Computed values

Pd₅MgP (P4/mmm)
functional: DFT (r2SCAN)
absorption of a small sphere in water (400 to 700 nm): 15 μm²/μm³
absorption of a small sphere in water (700 to 1350 nm): 4.4 μm²/μm³

Nb₈La₃O₂₄ (C2/m), (100)-oriented surface, terminated by half a layer of O over O
functional: DFT (r2SCAN)
work function: 4.76 eV

Ir(001) on CaSnO3(001) (orthorhombic perovskite structure)
functional: r²SCAN+rVV10
remark: this method failed a lab check: a work of adhesion's change between two substrates
work of separation: 2.28 J/m²
work of adhesion (at most twice the metal's surface energy): 2.28 J/m²
contact angle: 111 degrees

Ni4CuAgPb2 (Pmm2), 1 + 1 superlattice
functional: vdW-DF2
remark: doubtful: it includes the strain energy of another functional's geometry
formation energy: 0.36 eV/atom

LiReBr6 (C2/m)
functional: r²SCAN+rVV10
formation energy: -0.67 eV/atom

Nb₃Sc₂MgN₆ (C2/m)
functional: DFT (r2SCAN)
resistivity times mean free path along worst axis: 39.4 ×10⁻¹⁶ Ω m²

GaPr₂ (Pnma)
functional: r²SCAN+rVV10
shear modulus: 19 GPa
Young's modulus: 50 GPa

CsIrPtSi2 (I-4m2)
functional: DFT (r2SCAN)
formation energy: -0.56 eV/atom